When Pt8Ag (space group I4/mmm) is calculated with HSE06 hybrid DFT, the unit-cell volume (Z = 2) is 275.4 Å³.
When B1 sodium iodide is calculated with vdW-DF-cx, the volume of the conventional unit cell is 270.4 Å³ and the number of atoms in the cell is 8.
We ran r2SCAN meta-GGA on Ba3 O9 W2 (space group #167) and found that its cell volume (hexagonal axes, Z = 6) is 1251 Å³.
We ran r2SCAN meta-GGA on La3Al15Hf5O37 (space group Cc) (remark: doubtful: the cell isn't fully relaxed) and found that its unit-cell volume is 2645 Å³ and its number of formula units Z is 4.
When Hg2 Pb1 S1 Se2 (space group #164) is calculated with r2SCAN meta-GGA, the conventional cell volume is 146.4 Å³ and the number of atoms in the cell is 6.
We ran MACE-MPA-0 (machine-learned potential) on Al2 Ga1 In1 N4 (space group #10) and found that its unit cell volume is 79.96 Å³ and its number of formula units Z is 1.
We ran optPBE-vdW on Pd3 Sb4 Sr2 Zr1 (space group #115) and found that its cell volume V (10 atoms) is 252.8 Å³ and its volume per atom is 25.28 Å³.
When LuCoB2O6 (space group P-1) is calculated with r2SCAN+U, the conventional cell volume is 173.8 Å³ and the number of formula units Z is 2.
When B-tantalum(V) oxide is calculated with DFT (PBEsol), the cell volume V is 335.9 Å³ and the number of formula units Z is 4.
When TiTa2W (space group Immm) is calculated with r2SCAN meta-GGA, the volume of the conventional unit cell is 137.4 Å³ and the number of atoms in the cell is 8.
We ran r2SCAN meta-GGA on Dy2 O1 Se2 (space group #62) and found that its unit-cell volume (Z = 4) is 436.8 Å³.
We ran optB86b-vdW on B1 Ca1 Ir2 P1 (space group #107) and found that its conventional cell volume (10 atoms) is 147.2 Å³.
We ran r2SCAN meta-GGA on Mg1 S2 Zn1 (space group #156) and found that its conventional cell volume is 84.26 Å³ and its number of formula units Z is 1.
We ran r2SCAN meta-GGA on Pd6 Pt1 W1 (space group #38) and found that its unit-cell volume (Z = 2) is 238.7 Å³ and its volume per atom is 14.92 Å³.
When B2 Fe1 Rh5 Y2 (space group #127) is calculated with r2SCAN meta-GGA, the unit cell volume is 282.2 Å³ and the number of formula units Z is 2.
When Si1 Ta5 (space group #10) is calculated with PET-OMat-S (machine-learned potential) (remark: doubtful), the cell volume is 104.6 Å³ and the number of atoms in the cell is 6.
We ran r2SCAN meta-GGA on Ca5 Mn1 N5 (space group #57) and found that its volume of the conventional unit cell (44 atoms) is 662.2 Å³.
We ran DFT-LDA on Ag2 Hf1 Ti1 (space group #99) and found that its unit cell volume is 68.20 Å³ and its number of formula units Z is 1.
We ran DFT (PBEsol) on Hf3GaC2 (space group P63/mmc) and found that its unit cell volume is 176.8 Å³, its number of formula units Z is 2 and its volume per atom is 14.73 Å³.
We ran r2SCAN meta-GGA on Al1 S2 Se2 W1 (space group #65) and found that its unit cell volume (Z = 2) is 248.2 Å³ and its volume per atom is 20.68 Å³.
When silver aluminum disulfide (space group #166) is calculated with HSE06 hybrid DFT, the unit cell volume (hexagonal axes, 12 atoms) is 236.6 Å³.
When rubidium uranate (space group #139) is calculated with r2SCAN meta-GGA, the unit-cell volume (Z = 2) is 265.4 Å³.
We ran PET-OMAD-S (machine-learned potential) on Sn3SiGe4 (space group P-43m) and found that its unit-cell volume is 212.1 Å³ and its number of formula units Z is 1.
When La2 Nb1 O8 Ta1 (space group #5) is calculated with HSE06 hybrid DFT, the cell volume V is 330.2 Å³, the number of formula units Z is 2 and the volume per atom is 13.76 Å³.
We ran r2SCAN meta-GGA on O12 P4 Zr1 (space group #60) and found that its conventional cell volume is 877.9 Å³, its number of atoms in the cell is 68 and its volume per atom is 12.91 Å³.
When Al1 B1 Sb2 (space group #160) is calculated with DFT (PBEsol), the cell volume (hexagonal axes, Z = 3) is 281.4 Å³.
When Ge1 O6 S1 Sr1 (space group #149) is calculated with SevenNet-l3i5+D3(BJ) (machine-learned potential), the unit cell volume is 107.3 Å³ and the number of atoms in the cell is 9.
We ran HSEsol on L12 HfIr3 and found that its unit cell volume is 59.54 Å³ and its number of formula units Z is 1.
When Sb3 Ti2 Zr3 (space group #193) is calculated with r2SCAN meta-GGA, the unit cell volume (Z = 2) is 332.8 Å³.
We ran HSE06 hybrid DFT on Pd1 Sb2 Y1 (space group #129) and found that its unit-cell volume (8 atoms) is 186.5 Å³.
When Mo3 O5 (space group #15) is calculated with r2SCAN+U, the conventional cell volume (Z = 4) is 376.3 Å³.
When Ca1 Cl6 Li1 Rh1 (space group #146) is calculated with r2SCAN meta-GGA, the unit cell volume (hexagonal axes, 27 atoms) is 649.6 Å³.